compound, symmetry, method, result
AgInO6Se2, Pnma, r²SCAN, nearest-neighbour Se–O distance 1.70 Å; nearest-neighbour In–O distance 2.13 Å; nearest-neighbour Ag–O distance 2.54 Å
Ag2F4Sr, Cmmm, r²SCAN, nearest-neighbour Ag–F distance 2.36 Å; nearest-neighbour Sr–F distance 2.44 Å
B6CaHfO18Sr6, R-3, r²SCAN, nearest-neighbour B–O distance 1.36 Å; nearest-neighbour Hf–O distance 2.06 Å; nearest-neighbour Ca–O distance 2.37 Å; nearest-neighbour Sr–O distance 2.48 Å
IrNb5, Cmmm, r²SCAN, nearest-neighbour Nb–Ir distance 2.79 Å; dNN(Nb–Nb) 2.79 Å
ZrCu2Ag, Fm-3m, r²SCAN, nearest-neighbour Cu–Ag distance 2.72 Å; nearest-neighbour Zr–Cu distance 2.72 Å
Mg2MnO6W, P21/c, r²SCAN+U, nearest-neighbour W–O distance 1.90 Å; nearest-neighbour Mn–O distance 2.03 Å; nearest-neighbour Mg–O distance 2.04 Å
C2CrY2, C2/m, r²SCAN, nearest-neighbour Cr–C distance 1.84 Å; nearest-neighbour Y–C distance 2.41 Å
Tl2ZrI4Cl2, C2/m, r²SCAN+rVV10, nearest-neighbour Zr–Cl distance 2.43 Å; nearest-neighbour Zr–I distance 2.87 Å; nearest-neighbour Tl–Cl distance 3.32 Å
CsRh(SeO4)2, P-3, r²SCAN, nearest-neighbour Se–O distance 1.62 Å; nearest-neighbour Rh–O distance 2.02 Å; nearest-neighbour Cs–O distance 3.12 Å
C7H12CuN5S3, P21/m, r²SCAN+rVV10, nearest-neighbour N–H distance 1.01 Å; nearest-neighbour C–H distance 1.09 Å; nearest-neighbour C–N distance 1.19 Å; nearest-neighbour C–S distance 1.61 Å; nearest-neighbour Cu–N distance 1.92 Å
BaMgPRu, P4/nmm, r²SCAN+rVV10, nearest-neighbour Ru–P distance 2.33 Å; dNN(Mg–Mg) 2.87 Å; nearest-neighbour Ba–P distance 3.34 Å
AuCs3Sn4, Pmmn, r²SCAN, nearest-neighbour Au–Sn distance 2.80 Å; nearest-neighbour Cs–Au distance 3.75 Å
Ca2I6Sn, P-31m, r²SCAN+rVV10, nearest-neighbour Ca–I distance 3.13 Å; nearest-neighbour Sn–I distance 3.18 Å
InPt3Sb2, Cmcm, r²SCAN, nearest-neighbour Pt–Sb distance 2.73 Å; nearest-neighbour Pt–In distance 2.79 Å
Cr2NiTe2, Ibam, r²SCAN+rVV10, dNN(Ni–Ni) 2.46 Å; dNN(Cr–Cr) 2.55 Å; nearest-neighbour Ni–Te distance 2.61 Å
manganosite (MnO), -, r²SCAN+U, nearest-neighbour Mn–O distance 2.22 Å